{"compound": "Ag8GaAl4", "space_group": "Amm2", "method": "r2SCAN", "R at λ = 450 nm [%]": 67, "R at λ = 550 nm [%]": 65, "R at λ = 633 nm [%]": 68, "R at λ = 650 nm [%]": 67}
{"compound": "SrSn₃Sb₄", "space_group": "#62", "method": "r²SCAN+rVV10", "R at λ = 450 nm [%]": 56, "R at λ = 550 nm [%]": 53, "R at λ = 633 nm [%]": 51, "R at λ = 650 nm [%]": 51}
{"compound": "La₂RuCu₃", "space_group": "#8", "method": "r2SCAN", "R at λ = 450 nm [%]": 57, "R at λ = 550 nm [%]": 58, "R at λ = 633 nm [%]": 59, "R at λ = 650 nm [%]": 60}
{"compound": "NaAc4Co3O12", "space_group": "Im-3", "method": "r²SCAN+U", "R at λ = 450 nm [%]": 18, "R at λ = 550 nm [%]": 19, "R at λ = 633 nm [%]": 15, "R at λ = 650 nm [%]": 14}
{"compound": "CuAl₄", "space_group": "#87", "method": "r2SCAN", "R at λ = 450 nm [%]": 81, "R at λ = 550 nm [%]": 74, "R at λ = 633 nm [%]": 75, "R at λ = 650 nm [%]": 76}
{"compound": "Ca₂Pd₄Ga₃Si", "space_group": "#115", "method": "r2SCAN", "R at λ = 450 nm [%]": 59, "R at λ = 550 nm [%]": 72, "R at λ = 633 nm [%]": 74, "R at λ = 650 nm [%]": 73}
{"compound": "Ca₂Ni₃PtSb₄", "space_group": "#115", "method": "r2SCAN", "R at λ = 450 nm [%]": 38, "R at λ = 550 nm [%]": 40, "R at λ = 633 nm [%]": 50, "R at λ = 650 nm [%]": 52}
{"compound": "Ba₂Mg₆ZnIn", "space_group": "#166", "method": "r2SCAN", "R at λ = 450 nm [%]": 64, "R at λ = 550 nm [%]": 64, "R at λ = 633 nm [%]": 64, "R at λ = 650 nm [%]": 64}